Task: estimate the Meep, on r2SCAN result for Mn3Ni5 (Cmmm, #65).
Answer: wire-grid extinction ratio at 193 nm 10.5 dB and wire-grid transmittance at 193 nm 25 %

Q: What does Meep, on r2SCAN give for CrB-type YSi (Cmcm)?
A: The wire-grid extinction ratio at 193 nm is 19.7 dB and the wire-grid transmittance at 193 nm is 32 %.

Q: What does Meep, on r2SCAN+U with the gap of HSE06 give for Li4Co3Sn3Nb2O16 (Cm, #8)?
A: The wire-grid extinction ratio at 193 nm is 27.9 dB and the wire-grid transmittance at 193 nm is 31 %.